DFT results

In2CuHf6 (P-62m)
functional: DFT-r2SCAN
intraband plasma frequency: 3.86 eV
Fermi velocity vF (rms): 4.14 ×10⁵ m/s
ρ0λ product: 14.2 ×10⁻¹⁶ Ω m²
plasma frequency along the direction where it is lowest: 1.68 eV
maximum plasma frequency: 6.25 eV
resistivity–mean free path product along the best axis: 5.61 ×10⁻¹⁶ Ω m²

MgMnRh4Ga2 (P4/mmm)
functional: DFT-r2SCAN
4p orbital population per Ga atom (occupied states): 2.3
gallium 4p band centre (filled states only, Fermi level at zero): -3.76 eV

interface between a-Dy0.6Al0.4O1.5 and 4H-SiC
functional: DFT-r2SCAN
remark: a learned potential made the glass
density of the insulating layer: 6.412 g/cm3
optical dielectric constant of the insulator: 3.357

V3HfC2As2 (P3m1)
functional: DFT-r2SCAN
elastic stiffness constant C11: 340 GPa
elastic stiffness constant C12: 115 GPa
elastic stiffness constant C13: 141 GPa
elastic stiffness constant C33: 362 GPa
elastic stiffness constant C44: 173 GPa
elastic stiffness constant C14: -9.6 GPa

Ba5OSe4 (I4)
functional: r2SCAN+rVV10
electron effective mass in the ab plane: 0.50 m0
electron effective mass along [001]: 0.82 m0

PbSr3O4 (Amm2)
functional: DFT (LDA)
lowest optical phonon frequency at Γ (imaginary shown as negative): -50.61 cm-1

Al3CuSe5 (P1)
functional: DFT-r2SCAN
enthalpy of formation: -0.89 eV/atom

C20H15BrO3S (P2_1)
functional: r2SCAN+rVV10
C–H nearest-neighbor distance: 1.08 Å
C–O nearest-neighbor distance: 1.22 Å
nearest-neighbour spacing d(C–C): 1.34 Å
C–S nearest-neighbor distance: 1.73 Å
C–Br nearest-neighbor distance: 1.89 Å

I-42d MgSiAs2(101) on I-42d CdSiAs2(101), fit 3
functional: DFT-HSE06
remark: not checked against measurements
VBO (MgSiAs2 relative to CdSiAs2): -0.36 eV
CBO (MgSiAs2 relative to CdSiAs2): -0.07 eV

Bi2Ba2O2S3 (C2/m), -0.75% isotropic strain within the (100) plane
functional: r2SCAN+D3(BJ)
direction-averaged optical dielectric constant: 6.837
orientationally averaged refractive index in the long-wavelength limit: 2.615

Al2Ga2Zn3Th6Si7 (P3m1)
functional: DFT-r2SCAN
G-modulus: 58 GPa
tensile modulus: 146 GPa

ordered Ti0.8Zr0.2 (I4/m)
functional: rev-vdW-DF2
enthalpy of formation: 0.07 eV/atom

C8H10FeN4O6S2 (P-1)
functional: r2SCAN+rVV10
mean Bader basin volume V_Bader of Fe: 10.4 Å^3
mean Bader basin volume V_Bader of C: 7.2 Å^3
mean Bader basin volume V_Bader of O: 16.4 Å^3
mean Bader basin volume V_Bader of N: 13.1 Å^3
mean Bader basin volume V_Bader of H: 2.6 Å^3
mean Bader basin volume V_Bader of S: 28.6 Å^3

Cd2SnO4 (Pbam), -2.4% biaxial strain in the (100) plane
functional: DFT-PBEsol
lowest optical phonon frequency at Γ (imaginary shown as negative): 74.10 cm-1

Ta3HfC4 (Pm-3m)
functional: PBEsol with spin–orbit coupling
λe-ph: 0.66
relative contribution of the three lowest phonon branches to λ: 30 %
Tc: 5.2 K
superconducting critical temperature Tc (anisotropic calculation): 5.6 K
McMillan Tc: 6.3 K
Tc (Allen-Dynes): 6.5 K

Fe2MgYO6 (P1)
functional: r2SCAN+U
effective density of states in the valence band at 300 K: 1.1e+20 cm⁻³
energy separation to the next valence band of the same spin: 0.18 eV
splitting between the highest spin-up and highest spin-down valence states: 0.08 eV